Computed values

Formula	Space group	Theory	Result
As4Se3	R-3m	MACE-MPA-0+D3(BJ) (machine-learned potential)	unit cell volume (hexagonal axes, 21 atoms) 468.1 Å³; volume per atom 22.29 Å³
α-V2C	-	GGA-PBE	unit cell volume (Z = 4) 131.0 Å³
Hf8C3N4	C2/m	r2SCAN meta-GGA	cell volume (Z = 2) 382.2 Å³
SrAu6Ge2	C2/m	r2SCAN meta-GGA	volume of the unit cell (18 atoms) 375.7 Å³; volume per atom 20.87 Å³
Nb3Ru4Ti	I4/mmm	HISS	unit cell volume (Z = 2) 242.4 Å³
GaHfN2	Pm	r2SCAN meta-GGA	unit cell volume 963.2 Å³; number of formula units Z 20
Cu3Ni	Pm-3m	MEAM (force field)	cell volume V (Z = 1) 46.30 Å³; volume per atom 11.57 Å³
Ca2Pt3O8	R-3m	r2SCAN meta-GGA	unit cell volume (hexagonal axes, Z = 3) 515.2 Å³; volume per atom 13.21 Å³
Gd3Mn2C6	P63/m	PBE+U	volume of the conventional unit cell 291.3 Å³; number of formula units Z 2
NaLiTeF6	P312	WC	volume of the unit cell 123.9 Å³; number of atoms in the cell 9
PtAl4Ge5	C2/m	r2SCAN meta-GGA	volume of the unit cell 2061 Å³; number of atoms in the cell 100
NiRhZnGa	F-43m	r2SCAN meta-GGA	volume of the conventional unit cell (16 atoms) 202.2 Å³
NbMo3Al4	Pm	r2SCAN meta-GGA	volume of the conventional unit cell 124.3 Å³; number of formula units Z 1
Cu2MgSiSe4	Pmn2_1	r2SCAN meta-GGA	unit-cell volume 350.6 Å³; number of atoms in the cell 16
YFeRu	Imma	r2SCAN meta-GGA	unit cell volume (Z = 4) 207.5 Å³
Fe2F7	I4/mmm	r²SCAN+U	unit cell volume 461.2 Å³; number of atoms in the cell 36; volume per atom 12.81 Å³